{"formula": "Ca2YIrO6", "sg": "P21/c", "case": "(010) surface, ending in O over O", "xc": "DFT-r2SCAN", "surface energy σ [J/m²]": 1.46}
{"formula": "MgZr2Sn", "sg": "I4/mmm", "case": "(100) surface, 6.5 Å film", "xc": "WC", "remark": "doubtful: it includes the strain energy of another functional's geometry", "surface energy σ [J/m²]": 1.53}
{"formula": "ZrIrSi", "sg": "Pnma", "case": "(100) surface plane, 9.8 Å film", "xc": "DFT-HSE06", "remark": "doubtful: it includes the strain energy of another functional's geometry", "surface energy σ [J/m²]": 2.66}
{"formula": "Ta₁₃W₃", "sg": "Amm2", "case": "(001) surface plane", "xc": "r²SCAN+rVV10", "surface energy σ [J/m²]": 3.04}
{"formula": "Ca4LaBi3O", "sg": "P4/mmm", "case": "(103) surface", "xc": "DFT-r2SCAN", "surface energy σ [J/m²]": 0.88}
{"formula": "In₂SiTe", "sg": "I-42d", "case": "(101) surface plane", "xc": "DFT-r2SCAN", "remark": "may be polar", "surface energy σ [J/m²]": 0.63}
{"formula": "Hf₅C₄N", "sg": "I4/m", "case": "(001) surface plane, 9.2 Å film", "xc": "DFT-HSE06", "remark": "doubtful: it includes the strain energy of another functional's geometry", "surface energy σ [J/m²]": 1.82}
{"formula": "TiAl8", "sg": "I4/mmm", "case": "(100) surface, 8.6 Å film", "xc": "SevenNet-l3i5 (machine-learned potential)", "surface energy σ [J/m²]": 0.95}
{"formula": "ordered Hg₀.₅Cd₀.₅Te", "sg": "Pbam", "case": "(100) surface plane", "xc": "r²SCAN+rVV10", "surface energy σ [J/m²]": 0.21}
{"formula": "ScHfSn", "sg": "P6₃/mmc", "case": "(10-12) surface plane", "xc": "DFT-r2SCAN", "surface energy σ [J/m²]": 1.37}
{"formula": "CuV₂Te₄", "sg": "C2/m", "case": "(101) surface plane", "xc": "DFT-r2SCAN", "surface energy σ [J/m²]": 0.33}
{"formula": "CsBaYWO₆", "sg": "F-43m", "case": "(100) surface plane", "xc": "DFT-r2SCAN", "surface energy σ [J/m²]": 0.95}
{"formula": "InAlPAs", "sg": "Pmn2₁", "case": "(100) surface plane, 8.2 Å film", "xc": "WC", "remark": "doubtful: it includes the strain energy of another functional's geometry", "surface energy σ [J/m²]": 0.73}
{"formula": "NaBiTe₂", "sg": "Fd-3m", "case": "(100) surface plane", "xc": "DFT-r2SCAN", "surface energy σ [J/m²]": 0.23}
{"formula": "Ba₃Te₄O₁₁", "sg": "P-1", "case": "(100) surface plane", "xc": "DFT-r2SCAN", "surface energy σ [J/m²]": 0.36}
{"formula": "BaOs₂Si₂", "sg": "I4/mmm", "case": "(001) surface plane", "xc": "DFT-r2SCAN", "surface energy σ [J/m²]": 0.95}
{"formula": "Ga₃OCl₅", "sg": "P-1", "case": "(11-1) surface plane", "xc": "r²SCAN+rVV10", "surface energy σ [J/m²]": 0.13}
{"formula": "Ti₅Ga₂", "sg": "P2₁/m", "case": "(100) surface plane", "xc": "DFT-PBEsol", "surface energy σ [J/m²]": 2.17}
{"formula": "SrMg₂Pt", "sg": "Cmcm", "case": "(001) surface plane, 4.1 Å film", "xc": "PET-MAD-S 1.6 (machine-learned potential)", "surface energy σ [J/m²]": 0.74}
{"formula": "KPbF₂Br", "sg": "Cmcm", "case": "(110) surface plane, 10.8 Å film", "xc": "DFT-r2SCAN", "surface energy σ [J/m²]": 0.28}
{"formula": "Ta₅GeB₂", "sg": "I4/mcm", "case": "(110) surface plane", "xc": "DFT-r2SCAN", "surface energy σ [J/m²]": 3.14}
{"formula": "Ba₂As", "sg": "Fm-3m", "case": "(110) surface plane, 8.2 Å film", "xc": "vdW-DF2", "remark": "doubtful: it includes the strain energy of another functional's geometry", "surface energy σ [J/m²]": 0.40}
{"formula": "Sr2BeSi2O7", "sg": "P42/mnm", "case": "(101) surface", "xc": "DFT-r2SCAN", "surface energy σ [J/m²]": 0.74}
{"formula": "beta-RbCrCl₃", "sg": "C2/m", "case": "(100) surface plane, 18.0 Å film", "xc": "r²SCAN+rVV10", "remark": "not the ground state", "surface energy σ [J/m²]": 0.22}